## yttrium tritelluride (YTe3) (space group No. 63), start: r²SCAN
G0W0 from r2SCAN results
excited-electron lifetime at 2 eV from one-shot GW: 17.3 fs
electron λ_inel (2 eV, G₀W₀): 11.1 nm
G0W0 quasiparticle lifetime of holes 2 eV below the Fermi level: 7.5 fs
hole IMFP at 2 eV (G0W0): 3.2 nm
electron λ_inel (5 eV, G₀W₀): 2.0 nm

## Y5Au2 (space group C2/c)
G0W0 from r2SCAN results
excited-electron lifetime at 2 eV from one-shot GW: 3.4 fs
electron λ_inel (2 eV, G₀W₀): 0.5 nm
electron λ_inel (5 eV, G₀W₀): 0.2 nm
G0W0 quasiparticle lifetime of holes 2 eV below the Fermi level: 1.7 fs
hole IMFP at 2 eV (G0W0): 0.4 nm

## Sc2AsSe (space group No. 123)
G0W0 from r2SCAN results
excited-electron lifetime at 2 eV from one-shot GW: 2.6 fs
electron λ_inel (2 eV, G₀W₀): 0.6 nm
electron λ_inel (5 eV, G₀W₀): 0.7 nm
G0W0 quasiparticle lifetime of holes 2 eV below the Fermi level: 16.9 fs
hole IMFP at 2 eV (G0W0): 9.1 nm

## Ta3B2 (space group No. 127), start: r²SCAN
G0W0 from r2SCAN results
excited-electron lifetime at 2 eV from one-shot GW: 16.7 fs
electron λ_inel (2 eV, G₀W₀): 10.0 nm
G0W0 quasiparticle lifetime of holes 2 eV below the Fermi level: 9.3 fs
hole IMFP at 2 eV (G0W0): 2.8 nm
electron λ_inel (5 eV, G₀W₀): 1.1 nm